crystal; space group; functional; result
8H-zinc sulfide; -; Stillinger-Weber (force field); "cell volume 316.0 Å³; number of formula units Z 8"
HgTeSe2; C2/m; r²SCAN+rVV10; "volume of the conventional unit cell 219.1 Å³; number of formula units Z 2; volume per atom 27.39 Å³"
Al3 Mn1 V12; Pmmm, orthorhombic; r2SCAN; unit cell volume (16 atoms) 216.0 Å³
Ga1 Mn1 Pt2; Fm-3m, cubic; PET-OMat-S (machine-learned potential); cell volume (16 atoms) 240.5 Å³
Na3 Nb2 O9 Ta1; Amm2, orthorhombic; PBEsol; "volume of the unit cell 370.2 Å³; number of atoms in the cell 30"
In1 Nb6 Sn1; Pm-3, cubic; PBEsol; "cell volume V 145.5 Å³; number of formula units Z 1"
Al1 C2 Ge1 Mo4; P-6m2, hexagonal; r2SCAN; "conventional cell volume (8 atoms) 106.2 Å³; volume per atom 13.27 Å³"
Ge2 Ni5; Cccm, orthorhombic; r2SCAN; "unit cell volume 323.7 Å³; number of atoms in the cell 28"